monoclinic Ba2N2Cl (space group C2/c, monoclinic) by DFT-HSE06 => cell volume (20 atoms) 475.3 Å³
TiWPtAl3 (space group Amm2) by DFT (LDA) => cell volume 175.1 Å³, number of formula units Z 2
rhombohedral SnSe2 (space group R-3m, rhombohedral) by rVV10 => cell volume (hexagonal axes, Z = 3) 248.0 Å³
monoclinic Be2I3Cl (space group Cm, monoclinic) by r2SCAN+rVV10 => cell volume 386.4 Å³, number of formula units Z 2